Calculated properties

Fe<sub>2</sub>NiPt<sub>9</sub> (P4/mmm) by r2SCAN -> Fe-site μ<sub>spin</sub> magnitude (incl. SOC) 3.53 μB, Ni-site μ<sub>spin</sub> magnitude (incl. SOC) 0.88 μB, Pt-site μ<sub>spin</sub> magnitude (incl. SOC) 0.35 μB, total spin magnetic moment with spin-orbit coupling 10.69 μB per formula unit
Tl2BaSe2 (R-3m) by r2SCAN -> B<sub>0</sub> 22 GPa
rock-salt ThSe by PBEsol + SOC -> superconducting transition temperature for μ* = 0.10 0.00 K, superconducting transition temperature for μ* = 0.16 0.00 K
Na<sub>3</sub>Cr<sub>2</sub>ZrS<sub>6</sub> (C2/m) by r2SCAN -> Cr-site V<sub>zz</sub> 2.93 ×10²¹ V/m², asymmetry parameter of the electric field gradient at Cr 0.12, abs(C<sub>Q</sub>) for Cr 10.6 MHz, highest Cr NQR frequency 5.33 MHz, Zr-site V<sub>zz</sub> -3.66 ×10²¹ V/m², asymmetry parameter of the electric field gradient at Zr 0.15
rhombohedral NiS(10-11)/rhombohedral RbPrSe<sub>2</sub>(10-14) by r2SCAN+rVV10 -> minimum distance across the interface d<sub>min</sub> 2.36 angstrom, interface dipole potential step ΔV 1.68 eV
GaGeI (Cmcm) by r2SCAN+rVV10 -> computed minimum direct band gap 0.54 eV, computed band gap including spin-orbit coupling 0.47 eV
MnBPO<sub>4</sub>(OH)<sub>2</sub> (P3<sub>2</sub>21) by r2SCAN+U -> elastic modulus c<sub>11</sub> 151 GPa, elastic modulus c<sub>12</sub> 54.2 GPa, elastic modulus c<sub>13</sub> 57.1 GPa, elastic modulus c<sub>33</sub> 159 GPa, elastic modulus c<sub>44</sub> 34.4 GPa, elastic modulus c<sub>14</sub> 0.6 GPa
U<sub>2</sub>ZrS<sub>6</sub> (C2/m) by r2SCAN+rVV10 -> volume per atom 26 Å3/atom
IrBr<sub>3</sub> (C2/m), at 300 K by r2SCAN+rVV10 -> 50% quantile of the κ<sub>L</sub>-weighted phonon frequency distribution 39 cm^-1, 90% quantile of the κ<sub>L</sub>-weighted phonon frequency distribution 90 cm^-1
AgCuHgGeTe<sub>4</sub> (I-4), neutral germanium antisite on the silver site (Ge<sub>Ag</sub>), 32-atom cell by r2SCAN -> average outward movement of the atoms coordinating the defect site 0.113 angstrom, largest host-atom relaxation distance 0.336 angstrom
SmCuPb (P6<sub>3</sub>mc) by r2SCAN -> ħω_max 20 meV
Ho3CuGeS7 (P63) by r2SCAN -> energy difference ΔE (non-polar reference minus polar structure) 213 meV atom⁻¹